Ta6MnIn [No. 200] by r2SCAN → Ta atomic magnetic moment μ(Ta) -0.21 μB, Mn atomic magnetic moment μ(Mn) 3.22 μB
Fe2I5Br [No. 1] by r2SCAN+U+rVV10 shifted to the HSE06 gap → long-wavelength limit of the optical refractive index n∞ 2.27, high-frequency dielectric constant ε∞ 5.14, refractive index at 589 nm 2.89, Δn(λ → ∞) 0.173, Δn at 589 nm 0.627, photon energy at which the direct absorption coefficient reaches 1 μm⁻¹ 2.11 eV
WCr2B4 [No. 71] by r2SCAN → reflectance at 450 nm 48 %, reflectance at 550 nm 56 %, reflectance at 633 nm 59 %, reflectance at 650 nm 60 %
Ac3NpP2N8 [P-3m1] by r2SCAN shifted to the HSE06 gap → n⊥c (λ = 589 nm) 2.88, refractive index at 589 nm for light polarized along c 2.76